Computed values

According to r2SCAN with HSE06 band edges, O-site N in tetragonal LaVO4 [I4_1/amd] (at the allowed chemical potentials that minimize its formation energy) has a formation energy E_f of the defect with charge +1 for a Fermi level at the top of the valence band of 1.54 eV, a formation energy E_f of the defect with charge 0 for a Fermi level at the top of the valence band of 2.87 eV and a formation energy E_f of the defect with charge -1 for a Fermi level at the top of the valence band of 5.17 eV. According to r2SCAN with HSE06 band edges, Cu-site Nd in CuScS2 [P3m1] (at the allowed chemical potentials that minimize its formation energy) (remark: further charges may be stable) has a formation energy E_f of the defect with charge +2 for a Fermi level at the top of the valence band of 1.05 eV and a formation energy E_f of the defect with charge +1 for a Fermi level at the top of the valence band of 2.80 eV. According to r2SCAN with HSE06 band edges, Zr-site Eu in ordered Zr0.75Ti0.25O2 [I-42m] (2a site (0, 0, 0), most favorable growth conditions for the defect) has a formation energy E_f of the defect with charge 0 for a Fermi level at the top of the valence band of 2.51 eV, a formation energy E_f of the defect with charge -1 for a Fermi level at the top of the valence band of 2.62 eV and a formation energy E_f of the defect with charge -2 for a Fermi level at the top of the valence band of 6.28 eV. At the r2SCAN with HSE06 band edges level, Bi-site C in Zr2Pt2GaBi [I-42d] (at the allowed chemical potentials that minimize its formation energy) shows a formation energy E_f of the defect with charge +1 for a Fermi level at the top of the valence band of 5.85 eV, a formation energy E_f of the defect with charge 0 for a Fermi level at the top of the valence band of 5.82 eV and a formation energy E_f of the defect with charge -1 for a Fermi level at the top of the valence band of 5.86 eV. According to r2SCAN with HSE06 band edges, interstitial Ru in 4H-SiC [P6_3mc] (at the allowed chemical potentials that minimize its formation energy) has a formation energy E_f of the defect with charge +2 for a Fermi level at the top of the valence band of 4.96 eV, a formation energy E_f of the defect with charge +1 for a Fermi level at the top of the valence band of 7.16 eV, a formation energy E_f of the defect with charge 0 for a Fermi level at the top of the valence band of 9.38 eV, a formation energy E_f of the defect with charge -1 for a Fermi level at the top of the valence band of 11.62 eV and a formation energy E_f of the defect with charge -2 for a Fermi level at the top of the valence band of 14.21 eV. At the r2SCAN with HSE06 band edges level, a Ce vacancy in CeHf3O8 [P-1] (at the allowed chemical potentials that minimize its formation energy) shows a formation energy E_f of the defect with charge +3 for a Fermi level at the top of the valence band of 2.60 eV, a formation energy E_f of the defect with charge +1 for a Fermi level at the top of the valence band of 4.59 eV, a formation energy E_f of the defect with charge 0 for a Fermi level at the top of the valence band of 5.73 eV, a formation energy E_f of the defect with charge -1 for a Fermi level at the top of the valence band of 7.21 eV and a formation energy E_f of the defect with charge -2 for a Fermi level at the top of the valence band of 9.23 eV. According to r2SCAN with HSE06 band edges, a Li vacancy in Li2CdSiS4 [Pmn2_1] (at the allowed chemical potentials that minimize its formation energy) (remark: further charges may be stable) has a formation energy E_f of the defect with charge +1 for a Fermi level at the top of the valence band of 0.54 eV, a formation energy E_f of the defect with charge 0 for a Fermi level at the top of the valence band of 1.20 eV and a formation energy E_f of the defect with charge -1 for a Fermi level at the top of the valence band of 2.28 eV. According to r2SCAN with HSE06 band edges, Sr-site Y in orthorhombic Sr2Si [Pnma] (4c site at fractional coordinates (0.15, 0.25, 0.58), growth optimized for forming this defect) (remark: further charges may be stable) has a formation energy E_f of the defect with charge +1 for a Fermi level at the top of the valence band of -0.53 eV and a formation energy E_f of the defect with charge 0 for a Fermi level at the top of the valence band of 0.28 eV. According to r2SCAN+rVV10 with HSE06 band edges, Te vacancy in BiIn3Te6 [P21/m] (site 2e at 0.21 0.25 0.57, in the growth that favours it most) (remark: further charges may be stable) has a formation energy E_f of the defect with charge 0 for a Fermi level at the top of the valence band of 0.96 eV. At the r2SCAN with HSE06 band edges level, interstitial H in CoSbS3 [Pnma] (at the allowed chemical potentials that minimize its formation energy) shows a formation energy E_f of the defect with charge +1 for a Fermi level at the top of the valence band of 0.41 eV and a formation energy E_f of the defect with charge 0 for a Fermi level at the top of the valence band of 1.33 eV. According to r2SCAN with HSE06 band edges, Mg vacancy in Ag2MgGeO4 [I-4] (in equilibrium with the phases into which the crystal would decompose) has a formation energy E_f of the defect with charge +2 for a Fermi level at the top of the valence band of 2.77 eV, a formation energy E_f of the defect with charge -1 for a Fermi level at the top of the valence band of 3.23 eV and a formation energy E_f of the defect with charge -2 for a Fermi level at the top of the valence band of 4.92 eV. At the r2SCAN with HSE06 band edges level, As-site Te in Ca3Ge2As4 [P2_1/c] (site 4e, (x, y, z) = (0.0, 0.56, 0.75), μ limit with the lowest defect E_form) shows a formation energy E_f of the defect with charge +1 for a Fermi level at the top of the valence band of 0.31 eV. At the r2SCAN with HSE06 band edges level, Zn-site Li in ordered Cd0.2Zn0.8O [I-4m2] (site 4e, (x, y, z) = (0, 0, 0.2), μ limit with the lowest defect E_form) (remark: further charges may be stable) shows a formation energy E_f of the defect with charge +1 for a Fermi level at the top of the valence band of 1.94 eV, a formation energy E_f of the defect with charge 0 for a Fermi level at the top of the valence band of 1.72 eV and a formation energy E_f of the defect with charge -1 for a Fermi level at the top of the valence band of 2.04 eV. At the r2SCAN+rVV10 with HSE06 band edges level, As-site S in Ba2SrAs4 [Fdd2] (Wyckoff position 16b at (0.09, 0.33, 1.0), most favourable chemical potential limit for the defect) shows a formation energy E_f of the defect with charge +1 for a Fermi level at the top of the valence band of 0.72 eV and a formation energy E_f of the defect with charge -1 for a Fermi level at the top of the valence band of 1.92 eV. According to r2SCAN with HSE06 band edges, a Tm vacancy in LaTmO3 [Pnma] (at the allowed chemical potentials that minimize its formation energy) (remark: further charges may be stable) has a formation energy E_f of the defect with charge +3 for a Fermi level at the top of the valence band of 2.96 eV, a formation energy E_f of the defect with charge +2 for a Fermi level at the top of the valence band of 3.46 eV, a formation energy E_f of the defect with charge +1 for a Fermi level at the top of the valence band of 4.34 eV, a formation energy E_f of the defect with charge 0 for a Fermi level at the top of the valence band of 5.70 eV, a formation energy E_f of the defect with charge -1 for a Fermi level at the top of the valence band of 7.14 eV and a formation energy E_f of the defect with charge -3 for a Fermi level at the top of the valence band of 9.49 eV. According to r2SCAN with HSE06 band edges, a N vacancy in Ta3N5 [Cmcm] (Wyckoff site 8f, x = 0, y = 0.05, z = 0.12, chemical potentials fixed by the decomposition phases) (remark: further charges may be stable) has a formation energy E_f of the defect with charge +3 for a Fermi level at the top of the valence band of -3.36 eV, a formation energy E_f of the defect with charge +2 for a Fermi level at the top of the valence band of -1.53 eV and a formation energy E_f of the defect with charge +1 for a Fermi level at the top of the valence band of 0.29 eV. According to r2SCAN with HSE06 band edges, interstitial K in KNaS [Pnma] (in the growth that favours it most) has a formation energy E_f of the defect with charge 0 for a Fermi level at the top of the valence band of 2.79 eV. According to r2SCAN with HSE06 band edges, Sc-site Co in Sc2Se3 [C2/m] (4g site at (0, 0.33, 0), under growth conditions most favorable to the defect) has a formation energy E_f of the defect with charge +1 for a Fermi level at the top of the valence band of 1.28 eV, a formation energy E_f of the defect with charge 0 for a Fermi level at the top of the valence band of 1.01 eV, a formation energy E_f of the defect with charge -1 for a Fermi level at the top of the valence band of 1.60 eV and a formation energy E_f of the defect with charge -2 for a Fermi level at the top of the valence band of 2.74 eV. At the r2SCAN+rVV10 with HSE06 band edges level, Er on Hg's site in Cu2HgGeTe2Se2 [C2] (in the growth that favours it most) shows a formation energy E_f of the defect with charge +1 for a Fermi level at the top of the valence band of 1.48 eV and a formation energy E_f of the defect with charge 0 for a Fermi level at the top of the valence band of 1.90 eV. According to r2SCAN+rVV10 with HSE06 band edges, Te-site Dy in BaTeS3 [Pnma] (at the allowed chemical potentials that minimize its formation energy) (remark: further charges may be stable) has a formation energy E_f of the defect with charge +3 for a Fermi level at the top of the valence band of 0.46 eV, a formation energy E_f of the defect with charge +1 for a Fermi level at the top of the valence band of 0.93 eV and a formation energy E_f of the defect with charge -1 for a Fermi level at the top of the valence band of 2.88 eV. According to r2SCAN with HSE06 band edges, a Cu vacancy in BaCuSi2P3 [P2_1/m] (at the allowed chemical potentials that minimize its formation energy) has a formation energy E_f of the defect with charge 0 for a Fermi level at the top of the valence band of 0.98 eV and a formation energy E_f of the defect with charge -1 for a Fermi level at the top of the valence band of 1.01 eV. At the r2SCAN with HSE06 band edges level, O-site N in AgMnO4 [P2_1/c] (position 4e, fractional coordinates 0.42, 0.62, 0.84, with the crystal's decomposition phases as atomic reservoirs) (remark: further charges may be stable) shows a formation energy E_f of the defect with charge +2 for a Fermi level at the top of the valence band of 3.12 eV, a formation energy E_f of the defect with charge +1 for a Fermi level at the top of the valence band of 3.66 eV, a formation energy E_f of the defect with charge 0 for a Fermi level at the top of the valence band of 4.68 eV and a formation energy E_f of the defect with charge -1 for a Fermi level at the top of the valence band of 5.61 eV. According to r2SCAN with HSE06 band edges, Pr on Ca's site in CaMgSe2 [R-3m] (in the growth that favours it most) (remark: further charges may be stable) has a formation energy E_f of the defect with charge +1 for a Fermi level at the top of the valence band of -1.95 eV, a formation energy E_f of the defect with charge 0 for a Fermi level at the top of the valence band of 0.81 eV, a formation energy E_f of the defect with charge -1 for a Fermi level at the top of the valence band of 4.27 eV and a formation energy E_f of the defect with charge -2 for a Fermi level at the top of the valence band of 7.93 eV. At the r2SCAN+rVV10 with HSE06 band edges level, interstitial H in YAuS2 [R-3m] (in the growth that favours it most) (remark: further charges may be stable) shows a formation energy E_f of the defect with charge +1 for a Fermi level at the top of the valence band of 0.50 eV and a formation energy E_f of the defect with charge -1 for a Fermi level at the top of the valence band of 2.97 eV. According to r2SCAN with HSE06 band edges, interstitial Cu in BeCN2 [I-4m2] (at the allowed chemical potentials that minimize its formation energy) has a formation energy E_f of the defect with charge +1 for a Fermi level at the top of the valence band of 1.31 eV. According to r2SCAN+rVV10 with HSE06 band edges, a native Sr interstitial in Sr2CaP2 [Ibam] (at the allowed chemical potentials that minimize its formation energy) (remark: further charges may be stable) has a formation energy E_f of the defect with charge +2 for a Fermi level at the top of the valence band of -0.29 eV and a formation energy E_f of the defect with charge 0 for a Fermi level at the top of the valence band of 2.92 eV. According to r2SCAN with HSE06 band edges, As-site Mo in tilasite (CaMg(AsO4)F) (at the allowed chemical potentials that minimize its formation energy) has a formation energy E_f of the defect with charge +1 for a Fermi level at the top of the valence band of -3.30 eV, a formation energy E_f of the defect with charge 0 for a Fermi level at the top of the valence band of 1.25 eV and a formation energy E_f of the defect with charge -1 for a Fermi level at the top of the valence band of 7.23 eV. At the r2SCAN with HSE06 band edges level, an Er-on-Na antisite defect in NaErS2 [R-3m] (at the allowed chemical potentials that minimize its formation energy) (remark: further charges may be stable) shows a formation energy E_f of the defect with charge +2 for a Fermi level at the top of the valence band of -5.23 eV, a formation energy E_f of the defect with charge +1 for a Fermi level at the top of the valence band of -2.18 eV and a formation energy E_f of the defect with charge 0 for a Fermi level at the top of the valence band of 1.03 eV. At the r2SCAN with HSE06 band edges level, Sb-site Si in Ca2ScSbO6 [P2_1/c] (at the allowed chemical potentials that minimize its formation energy) (remark: further charges may be stable) shows a formation energy E_f of the defect with charge 0 for a Fermi level at the top of the valence band of 2.78 eV and a formation energy E_f of the defect with charge -1 for a Fermi level at the top of the valence band of 4.38 eV. According to r2SCAN with HSE06 band edges, a Zn vacancy in ordered Hg0.5Zn0.5S [Cm] (2a site (0.75, 0, 0.24), most favorable growth conditions for the defect) (remark: further charges may be stable) has a formation energy E_f of the defect with charge +4 for a Fermi level at the top of the valence band of 0.82 eV, a formation energy E_f of the defect with charge +2 for a Fermi level at the top of the valence band of 0.98 eV, a formation energy E_f of the defect with charge +1 for a Fermi level at the top of the valence band of 1.80 eV, a formation energy E_f of the defect with charge 0 for a Fermi level at the top of the valence band of 1.88 eV and a formation energy E_f of the defect with charge -2 for a Fermi level at the top of the valence band of 3.12 eV. At the r2SCAN with HSE06 band edges level, an O vacancy in CsY(SeO4)2 [P-3m1] (2d site (1/3, 2/3, 0.09), chemical potentials fixed by the decomposition products) (remark: further charges may be stable; The perfect crystal gains by a distortion that a defect or a carrier set off in another calculation, so it is probably unstable at 0 K, and these numbers are for the undistorted form) shows a formation energy E_f of the defect with charge +2 for a Fermi level at the top of the valence band of -0.94 eV, a formation energy E_f of the defect with charge +1 for a Fermi level at the top of the valence band of -0.87 eV and a formation energy E_f of the defect with charge 0 for a Fermi level at the top of the valence band of 0.17 eV. According to r2SCAN with HSE06 band edges, N-site O in cubic ScN (at the allowed chemical potentials that minimize its formation energy) (remark: further charges may be stable; Its formation energy is below zero at every Fermi level, so either the crystal takes up this defect in bulk, or a competing phase that would limit it isn't listed) has a formation energy E_f of the defect with charge +1 for a Fermi level at the top of the valence band of -1.47 eV.